potassium iron titanium oxide (KFeTi₂O₆) (space group C2/c, no. 15) / r2SCAN+U / electron mass (along b): 3.1 m_e / electron mass (at 6° from [10−1]): 4.2 m_e / electron mass (at 21° from the normal to the ab plane): 16 m_e
Cl₃F₂Rb₂Sb (space group P1̄, no. 2) / r2SCAN+rVV10 / electron mass (along [1−10]): 0.48 m_e / electron mass (along [110]): 2.7 m_e
Ag₂Br₂ClCu (space group Cmc2₁, no. 36) / r2SCAN+rVV10 / electron mass (along b): 0.26 m_e / electron mass (along c): 0.33 m_e / electron mass (along a): 0.43 m_e
C9H9N3O5 (space group P-1) / r2SCAN+rVV10 / electron mass (along a): 1.4 m_e / electron mass (at 10° from c): 18 m_e
Ag₂I₄Te (space group I4/m, no. 87) / r2SCAN+rVV10 / electron mass (in the ab plane): 0.63 m_e / electron mass (along c): 2.6 m_e
Ac₂FNTe (space group I4̄m2, no. 119) / r2SCAN+rVV10 / electron mass (in the ab plane): 0.35 m_e / electron mass (along c): 1.9 m_e
C₁₇H₁₇BrClNO₃ (space group P1̄, no. 2) / r2SCAN+rVV10 / electron mass (at 16° from b): 1.3 m_e / electron mass (at 20° from the normal to the bc plane): 1.4 m_e
C₁₃H₁₉N₃S₂ (space group P1̄, no. 2) / r2SCAN+rVV10 / electron mass (at 2° from the normal to the bc plane): 3.4 m_e / electron mass (along c): 7.0 m_e / electron mass (at 3° from b): 14 m_e
sodium lithium thallium bromide (NaLi₂Tl₃Br₆) (space group C2/m, no. 12) / r2SCAN+rVV10 / electron mass (at 23° from c): 0.42 m_e / electron mass (along b): 0.53 m_e / electron mass (at 14° from [101]): 0.62 m_e
CsCr(CO3)2 (space group R-3) / r2SCAN+U / electron mass (in the ab plane): 2.6 m_e
cesium strontium lead fluoride (Cs₃SrPb₂F₉) (space group P3̄m1, no. 164) / DFT-r2SCAN / electron mass (in the ab plane): 2.0 m_e / electron mass (along c): 1.6 m_e
BrClNbS₂ (space group P1̄, no. 2) / r2SCAN+rVV10 / electron mass (at 10° from b): 0.83 m_e / electron mass (at 14° from the normal to the bc plane): 1.7 m_e / electron mass (at 5° from the normal to the ab plane): 10 m_e